Simulation summary

| compound | space group | functional | remark | result |
|---|---|---|---|---|
| D022 MoAl3 | - | EAM (force field) | doubtful: it relaxed to a cell whose proportions differ from the given one's by over 8% | unit-cell volume (Z = 2) 136.1 Å³; volume per atom 17.01 Å³ |
| Ba4RhP | C2/m | r2SCAN meta-GGA | - | unit cell volume (12 atoms) 579.8 Å³ |
| Fe6CoGe | R-3m | r2SCAN meta-GGA | - | volume of the conventional unit cell (hexagonal axes) 283.0 Å³; number of atoms in the cell 24; volume per atom 11.79 Å³ |
| TiHfCN | P4/mmm | PET-OMat-S (machine-learned potential) | - | unit cell volume (Z = 1) 44.68 Å³; volume per atom 11.17 Å³ |
| Ga2NP | R3m | MACE-MPA-0 (machine-learned potential) | - | cell volume (hexagonal axes) 194.4 Å³; number of formula units Z 3 |
| Ba2Bi2O2S3 | C2/m | HSE06 hybrid DFT | - | volume of the conventional unit cell (Z = 2) 449.4 Å³; volume per atom 24.97 Å³ |
| ZrW3Si2 | Fmm2 | SOGGA11 | - | cell volume (24 atoms) 377.5 Å³; volume per atom 15.73 Å³ |
| PbRuO3 | P21/m | rVV10 | - | unit cell volume (Z = 2) 136.5 Å³ |
| La2PtCu | Amm2 | r2SCAN meta-GGA | - | unit cell volume (Z = 2) 202.2 Å³; volume per atom 25.27 Å³ |
| W11Al4 | P-1 | r2SCAN meta-GGA | - | cell volume V (Z = 1) 234.0 Å³ |
| K2PuZrTe4 | P2/m | r2SCAN+rVV10 | - | volume of the unit cell (Z = 1) 270.6 Å³ |
| ReMn22B6 | Cm | r2SCAN meta-GGA | - | cell volume V (Z = 2) 650.8 Å³; volume per atom 11.22 Å³ |
| Si2GeSn | P3m1 | rVV10 | - | unit cell volume 199.4 Å³; number of atoms in the cell 8 |
| CsGdMnTe3 | Cmcm | r2SCAN+rVV10 | - | cell volume 877.0 Å³; number of formula units Z 4 |
| NbW2CN2 | P3m1 | PET-OMat-S (machine-learned potential) | - | cell volume 64.41 Å³; number of atoms in the cell 6 |
| wurtzite-stannite Cu2HgGeS4 | Pmn21 | r2SCANh | - | volume of the conventional unit cell (16 atoms) 317.9 Å³ |
| Lu2Pd3Ga | P-3m1 | r2SCAN meta-GGA | - | unit-cell volume 108.9 Å³; number of atoms in the cell 6 |
| La3Ni7Ag2 | R-3m | r2SCAN meta-GGA | - | unit cell volume (hexagonal axes, Z = 3) 591.8 Å³; volume per atom 16.44 Å³ |
| NbMo5 | Cmmm | DFT (PBEsol) | - | cell volume V (12 atoms) 187.7 Å³ |
| InMoTe3 | Pm | r2SCAN+rVV10 | - | cell volume 644.2 Å³; number of formula units Z 4 |
| Ga5TiO4 | P-1 | r2SCAN meta-GGA | - | cell volume V 796.2 Å³; number of formula units Z 6; volume per atom 13.27 Å³ |
| RaMoO4 | P21/c | r2SCAN+U | - | cell volume V 769.0 Å³; number of atoms in the cell 48 |
| K4Cd4As2BiSb | I4mm | DFT (PBEsol) | - | unit-cell volume (Z = 2) 704.7 Å³; volume per atom 29.36 Å³ |
| Bi8Te3 | R-3m | DFT (PBE) | - | cell volume V (hexagonal axes) 1198 Å³; number of atoms in the cell 33 |
| Pt8In2P | P4/mmm | r2SCAN meta-GGA | - | unit cell volume (11 atoms) 175.0 Å³ |
| ZrS | P63/mmc | GFN1-xTB (tight binding) | doubtful: it relaxed to a cell whose proportions differ from the given one's by over 8% | unit-cell volume (4 atoms) 80.95 Å³; volume per atom 20.24 Å³ |
| Rb2K2TiSiF12 | R-3m | r2SCAN meta-GGA | - | unit cell volume (hexagonal axes) 865.6 Å³; number of formula units Z 3; volume per atom 16.03 Å³ |
| SrAg2GaSi | C2 | optPBE-vdW | - | unit cell volume (10 atoms) 221.9 Å³ |
| CTe2 | Pbcn | r2SCAN+D3(BJ) | - | volume of the conventional unit cell 419.3 Å³; number of atoms in the cell 12 |
| VMnB | Fmmm | DFT (PBEsol) | - | cell volume 224.0 Å³; number of atoms in the cell 24; volume per atom 9.334 Å³ |
| ordered InP0.6Sb0.4 | I-4m2 | PET-OMAD-S (machine-learned potential) | - | volume of the unit cell (20 atoms) 576.3 Å³ |
| MgZnO2 | I-42d | DFT (PBEsol) | - | cell volume 189.2 Å³; number of formula units Z 4 |